Computed values

[r2SCAN] Mn₈NbTi₃ (P3m1, #156): niobium electric field gradient (Vzz) = -2.73 ×10²¹ V/m², ηQ(Nb) = 0.01, magnitude of the Nb quadrupole coupling constant = 21.1 MHz, highest Nb NQR frequency = 3.52 MHz
[r²SCAN+rVV10] CdCl₃FK₂ (Immm, #71): fluorine electric field gradient (Vzz) = 9.55 ×10²¹ V/m², ηQ(F) = 0.09
[r2SCAN] Pm3AgO6 (P-1): silver electric field gradient (Vzz) = 2.18 ×10²¹ V/m², ηQ(Ag) = 0.80
[r2SCAN] Ni₁₂Si₃Zn (P4/mmm, #123): zinc electric field gradient (Vzz) = 0.50 ×10²¹ V/m², ηQ(Zn) = 0.00, magnitude of the Zn quadrupole coupling constant = 1.47 MHz, highest Zn NQR frequency = 0.440 MHz
[r2SCAN] Ga₄NiTm (Cmcm, #63): nickel electric field gradient (Vzz) = -1.70 ×10²¹ V/m², ηQ(Ni) = 0.44, magnitude of the Ni quadrupole coupling constant = 6.65 MHz, highest Ni NQR frequency = 3.43 MHz
[r2SCAN] Cd₂MgO₆Os (P2₁/c, #14): magnesium electric field gradient (Vzz) = -0.97 ×10²¹ V/m², ηQ(Mg) = 0.21, magnitude of the Mg quadrupole coupling constant = 4.66 MHz, highest Mg NQR frequency = 1.39 MHz, cadmium electric field gradient (Vzz) = -5.23 ×10²¹ V/m², ηQ(Cd) = 0.36
[r2SCAN] GaO₁₂Rb₂Si₄Tb (C2/c, #15): gallium electric field gradient (Vzz) = 2.94 ×10²¹ V/m², ηQ(Ga) = 0.38, magnitude of the Ga quadrupole coupling constant = 12.2 MHz, highest Ga NQR frequency = 6.23 MHz
[r2SCAN] GaIn₂ (I4/mcm, #140): indium electric field gradient (Vzz) = 1.37 ×10²¹ V/m², ηQ(In) = 0.08, magnitude of the In quadrupole coupling constant = 25.6 MHz, highest In NQR frequency = 4.27 MHz, gallium electric field gradient (Vzz) = -0.45 ×10²¹ V/m², ηQ(Ga) = 0.00